Simulation summary

| Formula | Symmetry | Case | Theory | Result |
|---|---|---|---|---|
| P42/mnm MnF2(100) on I4/mmm Ba2ZrS4(001) | - | - | r²SCAN+rVV10 with HSE06 band edges | VBO (MnF2 − Ba2ZrS4) -0.89 eV; CBO (MnF2 − Ba2ZrS4) 2.57 eV |
| La-Rh-Zn compound La5RhZn4 | P4/mmm | - | DFT-r2SCAN | free-carrier plasma frequency 3.37 eV; square root of the mean-square Fermi velocity 3.65 ×10⁵ m/s; ρλ 17.5 ×10⁻¹⁶ Ω m²; minimum plasma frequency 2.55 eV; ωp,max 3.71 eV; best-axis ρλ 14.5 ×10⁻¹⁶ Ω m² |
| silver arsenide Ag2As3 | C2/m | free carriers (electrons) | HSE06 with spin–orbit coupling | Seebeck coefficient at 600 K and a carrier concentration of 1e+18 cm⁻³ -551 uV/K; Seebeck coefficient at 600 K and a carrier concentration of 1e+19 cm⁻³ -358 uV/K; Seebeck coefficient at 600 K and a carrier concentration of 1e+20 cm⁻³ -177 uV/K; Seebeck coefficient at 600 K and a carrier concentration of 1e+21 cm⁻³ -46 uV/K |
| strontium hafnium oxide SrHfO3 | Cmcm | uniaxial [100] strain of -2% | DFT-r2SCAN | electron effective mass m* 0.55 m_e |